Simulation summary

Task: estimate the r2SCAN with spin–orbit coupling result for hole carriers in WSrBa2O6 in C2/m, No. 12.
Answer: thermopower at 300 K for a doping level of 1e+18 cm⁻³ 683 μV/K, thermopower at 300 K for a doping level of 1e+19 cm⁻³ 486 μV/K, thermopower at 300 K for a doping level of 1e+20 cm⁻³ 295 μV/K and thermopower at 300 K for a doping level of 1e+21 cm⁻³ 141 μV/K

Task: estimate the HSE06 with spin–orbit coupling result for conduction electrons in TaAgF6 in P-31c, No. 163 (remark: The electrons are so heavy that they may hop rather than move in bands, which the calculation assumes).
Answer: thermopower at 300 K for a doping level of 1e+18 cm⁻³ -738 μV/K, thermopower at 300 K for a doping level of 1e+19 cm⁻³ -540 μV/K, thermopower at 300 K for a doping level of 1e+20 cm⁻³ -342 μV/K and thermopower at 300 K for a doping level of 1e+21 cm⁻³ -148 μV/K